Simulation summary

Crystal & Symmetry & Method & Remark & Result \\
\hline
monoclinic Pb$_{6}$Se$_{5}$ & C2/m & r2SCAN+SOC & The undoped crystal's own electrons and holes change the coefficient by 10 μV/K or more up to 10²⁰ per cm³ at 300 K, up to 10²¹ at 600 K and up to 10²¹ at 900 K, and the second set's often at heavier doping and lower temperature too. Those values, of which some even have their sign reversed, hang on the overlap, and on giving electrons and holes the same relaxation time. r2SCAN can close a real gap. HSE06 gives these bands no gap & undoped electrical conductivity over relaxation time at 300 K 46 ×10¹⁸ per Ω m s; undoped electrical conductivity over relaxation time at 600 K 54 ×10¹⁸ per Ω m s; undoped electrical conductivity over relaxation time at 900 K 62 ×10¹⁸ per Ω m s \\
monoclinic Hg$_{2}$P$_{3}$Cl & C2/c & r2SCAN+SOC & - & σ/τ in the direction of maximum conductivity at zero doping and T = 900 K 0.0018 ×10¹⁸ per Ω m s; electrical conductivity divided by relaxation time (undoped, second-best conducting axis, 900 K) 0.0015 ×10¹⁸ per Ω m s; undoped σ/τ along the least conducting axis at 900 K 0.0013 ×10¹⁸ per Ω m s \\
TbS2 & P21/c & r2SCAN+SOC & The undoped crystal's own electrons and holes change the coefficient by 10 μV/K or more up to 10¹⁸ per cm³ at 600 K and up to 10¹⁹ at 900 K, and the second set's often at heavier doping and lower temperature too. Those values hang on the gap, and on giving electrons and holes the same relaxation time. r2SCAN usually makes a gap too narrow. In the DFT code and without spin-orbit coupling, HSE06 gives these bands a gap of 1.06 eV & σ/τ in the direction of maximum conductivity at zero doping and T = 600 K 0.027 ×10¹⁸ per Ω m s; σ/τ in the direction of maximum conductivity at zero doping and T = 900 K 0.36 ×10¹⁸ per Ω m s; electrical conductivity divided by relaxation time (undoped, second-best conducting axis, 600 K) 0.018 ×10¹⁸ per Ω m s; electrical conductivity divided by relaxation time (undoped, second-best conducting axis, 900 K) 0.24 ×10¹⁸ per Ω m s; undoped σ/τ along the least conducting axis at 600 K 0.0056 ×10¹⁸ per Ω m s; undoped σ/τ along the least conducting axis at 900 K 0.075 ×10¹⁸ per Ω m s \\
La5O2NS4 & C2/m & r2SCAN+SOC & - & σ/τ in the direction of maximum conductivity at zero doping and T = 900 K 0.00035 ×10¹⁸ per Ω m s; electrical conductivity divided by relaxation time (undoped, second-best conducting axis, 900 K) 4.8e-05 ×10¹⁸ per Ω m s; undoped σ/τ along the least conducting axis at 900 K 1.7e-05 ×10¹⁸ per Ω m s \\
monoclinic InSbTe$_{3}$ & P2$_{1}$/m & r2SCAN+SOC & The undoped crystal's own electrons and holes change the coefficient by 10 μV/K or more up to 10²⁰ per cm³ at 300 K, up to 10²¹ at 600 K and up to 10²¹ at 900 K, and the second set's often at heavier doping and lower temperature too. Those values, of which some even have their sign reversed, hang on the overlap, and on giving electrons and holes the same relaxation time. r2SCAN can close a real gap. HSE06 gives these bands no gap & σ/τ in the direction of maximum conductivity at zero doping and T = 300 K 14 ×10¹⁸ per Ω m s; σ/τ in the direction of maximum conductivity at zero doping and T = 600 K 22 ×10¹⁸ per Ω m s; σ/τ in the direction of maximum conductivity at zero doping and T = 900 K 32 ×10¹⁸ per Ω m s; electrical conductivity divided by relaxation time (undoped, second-best conducting axis, 300 K) 14 ×10¹⁸ per Ω m s; electrical conductivity divided by relaxation time (undoped, second-best conducting axis, 600 K) 22 ×10¹⁸ per Ω m s; electrical conductivity divided by relaxation time (undoped, second-best conducting axis, 900 K) 31 ×10¹⁸ per Ω m s \\
TmCuPb & P63mc & HSE & - & undoped electrical conductivity over relaxation time at 300 K 120 ×10¹⁸ per Ω m s; undoped electrical conductivity over relaxation time at 600 K 120 ×10¹⁸ per Ω m s; undoped electrical conductivity over relaxation time at 900 K 120 ×10¹⁸ per Ω m s \\
monoclinic Ge$_{3}$SeS$_{2}$ & P2$_{1}$/m & r2SCAN+SOC & The undoped crystal's own electrons and holes change the coefficient by 10 μV/K or more up to 10¹⁸ per cm³ at 600 K and up to 10¹⁹ at 900 K, and the second set's often at heavier doping and lower temperature too. Those values, of which some even have their sign reversed, hang on the gap, and on giving electrons and holes the same relaxation time. r2SCAN usually makes a gap too narrow. HSE06 gives these bands a gap of 0.88 eV & σ/τ in the direction of maximum conductivity at zero doping and T = 300 K 2.4e-05 ×10¹⁸ per Ω m s; σ/τ in the direction of maximum conductivity at zero doping and T = 600 K 0.022 ×10¹⁸ per Ω m s; σ/τ in the direction of maximum conductivity at zero doping and T = 900 K 0.27 ×10¹⁸ per Ω m s; electrical conductivity divided by relaxation time (undoped, second-best conducting axis, 300 K) 1.8e-05 ×10¹⁸ per Ω m s; electrical conductivity divided by relaxation time (undoped, second-best conducting axis, 600 K) 0.020 ×10¹⁸ per Ω m s; electrical conductivity divided by relaxation time (undoped, second-best conducting axis, 900 K) 0.26 ×10¹⁸ per Ω m s \\
SrPtGe3 & I4mm & HSE06+SOC & - & undoped electrical conductivity over relaxation time at 300 K 470 ×10¹⁸ per Ω m s; undoped electrical conductivity over relaxation time at 600 K 470 ×10¹⁸ per Ω m s; undoped electrical conductivity over relaxation time at 900 K 470 ×10¹⁸ per Ω m s \\